Calculated properties

Crystal & Space group & Theory & Result \\
\hline
KBe$_{2}$BO$_{3}$F$_{2}$ & R32 & PBEsol & cell volume V (hexagonal axes, Z = 3) 319.9 Å³ \\
In2Ga2AsSb3 & P4mm & PET-OMAD-S (machine-learned potential) & cell volume V 195.3 Å³; number of atoms in the cell 8 \\